At the r²SCAN level, LiPt7 (Fm-3m) shows a lightness (L*) of 91, a CIE 1976 a* coordinate of -1, a CIELAB yellow-blue coordinate b* of 6 and a C*$_{ab}$ of 6.

According to r²SCAN, Ag$_{2}$Pd$_{2}$Sr$_{7}$ (Imm2, No. 44) has a palladium electric field gradient (V$_{zz}$) of 3.87 ×10²¹ V/m², a η of the EFG at Pd of 0.76, a Pd quadrupolar coupling magnitude of 61.8 MHz and a highest NQR transition frequency for Pd of 17.0 MHz.

At the r²SCAN level, Au$_{4}$GaHf (Cmmm, No. 65) shows a DOS at the Fermi level (SOC included) of 0.21 per eV per atom.

According to r²SCAN, Au$_{4}$Sr$_{3}$ (Immm, No. 71) has an interband ε$_{2}$ at 3 eV of 5.6 and an interband ε$_{2}$ at 5 eV of 4.5.

According to r2SCAN with HSE06 band edges, Eu on Li's site in Li4GeO4 (Cmcm) (site 8g at 0.15 0.27 0.25, in the growth that favours it most) has a defect formation energy at the valence band maximum (q = +2) of -3.56 eV, a defect formation energy at the valence band maximum (q = +1) of -1.22 eV, a defect formation energy at the valence band maximum (q = 0) of 4.09 eV, a defect formation energy at the valence band maximum (q = -1) of 8.45 eV, a defect formation energy at the valence band maximum (q = -2) of 14.74 eV and a defect formation energy at the valence band maximum (q = -3) of 21.06 eV.

At the r²SCAN level, Hf$_{5}$Sn$_{4}$ (P6$_{3}$/mcm, No. 193) shows an unscreened Drude plasma energy of 3.12 eV, an unscreened plasma energy (minimum over polarisation directions) of 2.53 eV, a percentage of solar radiation absorbed by an opaque slab of 47 %, a visible light transmittance of a 10 nm film of 25 % and an average interband contribution to Im(ε) in the 800–2500 nm range of 27.

At the r²SCAN level, Cu$_{2}$GaInO$_{4}$ (P$\bar{3}$m1, No. 164) (temperature: 300 K) shows a grain-interior phonon thermal conductivity parallel to a at 100 nm grain size of 6.2 W m-1 K-1, a b-axis lattice thermal conductivity of a single 100 nm grain of 6.2 W m-1 K-1 and a phonon thermal conductivity in the c direction inside one 100 nm grain of 11 W m-1 K-1.

At the r²SCAN level, Ni$_{6}$PtRh$_{2}$ (C2/m, No. 12) shows a μ_0M_s of 0.79 T and a spin polarization at E$_{F}$ of -65 %.